Q: What does r2SCAN give for GdCdGa in P-62m?
A: The 5d orbital population per Gd atom (occupied states) is 2.3, the Gd 5d-band center vs. EF (occupied states) is -2.19 eV, the 4f orbital population per Gd atom (occupied states) is 7.0, the Gd 4f-band center vs. EF (occupied states) is -5.69 eV, the 4d orbital population per Cd atom (occupied states) is 9.9 and the Cd 4d-band center vs. EF (occupied states) is -9.34 eV.

Task: estimate the r2SCAN+rVV10 result for a-(SiO2)0.773(Y2O3)0.227 (remark: a learned potential made the glass).
Answer: density ρ 3.45 g/cm3

Task: estimate the r2SCAN+rVV10 result for MnCr2Te6 in C2/m.
Answer: relative change in magnetic moment per unit volumetric strain, (dM/M)/(dV/V) 0.45 and bulk modulus of elasticity 34.5 GPa

Q: What does PBEsol give for ordered Zn0.125Cd0.875Se0.125Te0.875 in Pmm2?
A: The volume is 32.7 A^3/atom.

Q: What does r2SCAN+rVV10 shifted to the HSE06 gap give for CaZnAsCl in R-3m?
A: The computed offset of the absorption onset above the band gap is 0.73 eV, the photon energy hν at the 10 per micron onset of direct absorption is 2.97 eV, the direct absorption coefficient at 589 nm is 0.033 per μm and the ideal solar cell efficiency η (thickness L = 0.5 μm, direct absorption) is 8.6 %.

Task: estimate the r2SCAN, of the electrons alone, at long wavelengths result for Rb7BaHfNb7O24 in R3m.
Answer: refractive index anisotropy (Δn) 0.079 and n 2.174

Task: estimate the HSE06 result for the NaTl2AlF6(110) surface in Fm-3m (8.8 Å thick).
Answer: computed band-gap energy 5.09 eV

Task: estimate the r2SCAN result for V2Ru5Ir in Amm2.
Answer: mean Bader charge on vanadium atoms 1.20 e, mean Bader charge on ruthenium atoms -0.31 e and mean Bader charge on iridium atoms -0.84 e

Task: estimate the r2SCAN + SOC result for hole transport in triclinic Na4P4O12·4H2O (remark: The holes are so heavy that they may hop rather than move in bands, which the calculation assumes).
Answer: Seebeck coefficient S at T = 900 K and doping concentration 1e+18 cm⁻³ 820 μV K⁻¹, Seebeck coefficient S at T = 900 K and doping concentration 1e+19 cm⁻³ 621 μV K⁻¹, Seebeck coefficient S at T = 900 K and doping concentration 1e+20 cm⁻³ 423 μV K⁻¹ and Seebeck coefficient S at T = 900 K and doping concentration 1e+21 cm⁻³ 224 μV K⁻¹

Task: estimate the r2SCAN result for Na2HfBrI5 in I4mm (remark: doubtful).
Answer: effective mass of electrons 1.17 m₀

Q: What does HSE03 give for ordered In0.75Al0.25P0.75Sb0.25 in Pm?
A: The computed band-gap energy is 0.39 eV.

Task: estimate the r2SCAN+U result for Ra2YPuO6 in Fm-3m.
Answer: computed direct band gap 1.99 eV and computed band gap including spin-orbit coupling 2.01 eV

Task: estimate the r2SCAN+rVV10 shifted to the HSE06 gap result for (C4N2S6F4)(AsF6)2 in P-1.
Answer: n∞ 2.19, electronic contribution to the dielectric constant 4.80, Δn (long-wavelength limit) 0.965, 589 nm birefringence 2.108 and photon energy hν at the 1 per micron onset of direct absorption 1.23 eV

Task: estimate the HSE06+D3(BJ) result for Ag substituting for Zn (site 1 of 2) in Zn2In2S5 in R3m (1 in 8) (remark: doubtful).
Answer: net μ_spin per cell 0.000 μ_B and largest on-site spin moment 0.000 μ_B

Task: estimate the r2SCAN result for MgCu2-type CePt2.
Answer: CIELAB lightness L* 79, a* 5, CIE b* -2 and metric chroma C*ab 6

Q: What does r2SCAN give for ZrTaB2 in Amm2?
A: The ρλ along the worst axis is 22.9 ×10⁻¹⁶ Ω m².

Task: estimate the HSE06 result for RbTlTcBr6 in C2/c.
Answer: computed direct band gap 2.47 eV

Q: What does r2SCAN shifted to the HSE06 gap give for ordered Sr0.25Ca0.75TiO3 in Pm?
A: The n(589 nm) at 16° from the a axis is 2.30, the n (E ∥ b, λ = 589 nm) is 2.31 and the RI at 589 nm (15° from the c axis) is 2.31.

Q: What does r2SCAN give for Hf3NiAl2N in Fd-3m?
A: The CIELAB lightness L* is 75, the a* is -1, the CIE b* is 4 and the metric chroma C*ab is 4.

Task: estimate the r2SCAN+U result for pauflerite (oxovanadium(IV) sulfate) (T = 300 K).
Answer: frequency at which the normalised accumulated lattice thermal conductivity for 100 nm crystallites reaches 50% 90 cm^-1 and frequency at which the normalised accumulated lattice thermal conductivity for 100 nm crystallites reaches 90% 395 cm^-1

Q: What does PBEsol+DMFT give for β-moly disilicide?
A: The largest local d moment surviving at long times in the paramagnet is 0.000 μ_B and the largest instantaneous d-shell moment m_inst is 1.676 μ_B.

Task: estimate the r2SCAN+rVV10 result for C10H9NO6Zn in P-1.
Answer: m*e (∥ layers) 3.9 m₀, density of states effective mass for electrons 3.9 m₀, effective conduction band density of states (300 K) 1.9e+20 per cm³, spacing of the two lowest CBs 0.07 eV, valence-band hole effective mass 19 m₀ and in-plane hole effective mass 29 m₀

Q: What does BEEF-vdW give for MnRuZnGa in F-43m (up-up-down-down antiferromagnetic order)?
A: The computed band-gap energy is 0.00 eV.

Q: What does r2SCAN give for Ca2Pt4AgGe3 in P-4m2?
A: The energy width ΔE of the hyperbolic window is 0.00 eV and the ⟨ε2^inter⟩ (800–2500 nm) is 33.

Task: estimate the r2SCAN+rVV10 result for Ag(001) on a NaF(001) substrate (remark: this method failed a lab check: a work of adhesion's change between two substrates).
Answer: work of interfacial separation per unit area 0.35 J/m^2, adhesion work (no more than twice the surface energy of the metal) 0.35 J/m^2 and wetting angle θ 137 degrees

Task: estimate the r2SCAN+U+rVV10 result for Tl2CdMnBr6 in R-3.
Answer: volume 30.0 A^3/atom

Task: estimate the r2SCAN result for Ca2AgGa4Al3 in P-4m2.
Answer: imaginary part of the interband dielectric function at 3 eV 20 and imaginary part of the interband dielectric function at 5 eV 5.2

Task: estimate the r2SCAN result for a random mixed crystal of Cu2Hg0.75Fe0.25GeS4 in I-42m.
Answer: interaction parameter Ω 0.096 eV per shared site, density ρ 5.24 g/cm3 and excess volume over the linear Vegard interpolation between end members 0.0 %

Task: estimate the PET-MAD-S 1.6 (machine-learned potential) result for CaLa2Ga in P4mm.
Answer: polycrystalline shear modulus in the Voigt-Reuss-Hill approximation 13.82 GPa, Hill Young's modulus EH 35.69 GPa, stiffness matrix element C11 41.98 GPa, stiffness matrix element C12 13.98 GPa, stiffness matrix element C13 26.96 GPa and stiffness matrix element C33 40.54 GPa

Q: What does r2SCAN+rVV10 give for C17H14ClN3O4S in P-1?
A: The mean Bader charge on carbon atoms is 0.24 e, the mean Bader charge on hydrogen atoms is 0.10 e, the mean Bader charge on oxygen atoms is -0.85 e, the mean Bader charge on nitrogen atoms is -0.75 e, the mean Bader charge on sulfur atoms is 0.37 e and the mean Bader charge on chlorine atoms is -0.25 e.

Task: estimate the r2SCAN result for In5Ga5Sn in P-6m2.
Answer: ⟨V_Bader⟩(In) 25.5 Å^3, ⟨V_Bader⟩(Ga) 19.6 Å^3 and ⟨V_Bader⟩(Sn) 30.4 Å^3

Task: estimate the r2SCAN result for AgAu5Ga2 in Immm.
Answer: mean Bader charge on silver atoms 0.22 e, mean Bader charge on gold atoms -0.29 e and mean Bader charge on gallium atoms 0.62 e